First-principles data

We ran SCAN on Cd3ZnS4 (P-43m) and found that its conventional cell volume is 188.0 Å³ and its number of formula units Z is 1.

We ran HSE06 on RbAu3S2 (P-3m1) and found that its conventional cell volume is 184.1 Å³ and its number of formula units Z is 1.

We ran PET-OMAD-S (machine-learned potential) on InGaV2O8 (C2/m) and found that its conventional cell volume is 300.9 Å³ and its number of formula units Z is 2.

We ran PBE on WMoO6 (P4/mmm) and found that its conventional cell volume is 111.1 Å³ and its number of formula units Z is 1.

When Lu3Ru9Ge2B4 (P6/mmm) is calculated with r2SCAN, the conventional cell volume is 253.6 Å³ and the number of formula units Z is 1.

We ran M06-SX on BaV2F6 (P-31m) (remark: not the ground state) and found that its conventional cell volume is 147.4 Å³ and its number of formula units Z is 1.

When TaAg2 (P6/mmm) is calculated with PET-OMat-S (machine-learned potential), the conventional cell volume (Z = 1) is 52.31 Å³ and the volume per atom is 17.44 Å³.

When ScBiO3 (P-1) is calculated with r2SCAN, the conventional cell volume is 293.2 Å³ and the number of atoms in the cell is 20.